a TlNaK2O3(010) slab in P21/c, monoclinic (K termination above K and NaTlO) was studied in r2SCAN, where its height of occupied surface states above the valence-band maximum (VBM) equals 1.14 eV and its mean of the two principal surface stresses (tension positive) equals 0.0 N/m. usovite-type V2CuCaBa2F14 was studied in r2SCAN+U, where its ΔE_hull equals 0.0 meV atom⁻¹ and its crystal density equals 4.52 g/cm³. The (010) surface of BaB4O7 in Pmn21 was studied in r2SCAN, where its surface energy γ equals 0.77 J/m^2. Within r2SCAN, ZrCaO3 in R3c, rhombohedral is found to have a Ca RMS displacement per axis at 298 K of 0.080 Å, a Zr RMS displacement per axis at 298 K of 0.059 Å and an O RMS displacement per axis at 298 K of 0.081 Å.